First-principles data

- Na2Ca3Ta2O9 [R32]: DFT (r2SCAN) zz component of the Na electric-field-gradient tensor in its principal axis system 0.30 ×10²¹ V/m², η of the EFG at Na 0.00, Na quadrupolar coupling constant CQ (absolute value) 0.748 MHz, highest Na NQR frequency 0.374 MHz, zz component of the Ta electric-field-gradient tensor in its principal axis system -24.3 ×10²¹ V/m², η of the EFG at Ta 0.00
- monoclinic NiRb2HCl6 [#12]: r²SCAN+U+rVV10 zz component of the Rb electric-field-gradient tensor in its principal axis system 1.95 ×10²¹ V/m², η of the EFG at Rb 0.53, Rb quadrupolar coupling constant CQ (absolute value) 6.30 MHz, highest Rb NQR frequency 3.29 MHz, zz component of the Ni electric-field-gradient tensor in its principal axis system 9.73 ×10²¹ V/m², η of the EFG at Ni 0.00
- CoPtS4 [P2/m]: r²SCAN+rVV10 zz component of the Co electric-field-gradient tensor in its principal axis system 2.78 ×10²¹ V/m², η of the EFG at Co 0.51, Co quadrupolar coupling constant CQ (absolute value) 28.3 MHz, highest Co NQR frequency 5.90 MHz
- Pd6Ag2BP [R-3]: DFT (r2SCAN) zz component of the P electric-field-gradient tensor in its principal axis system 4.13 ×10²¹ V/m², η of the EFG at P 0.00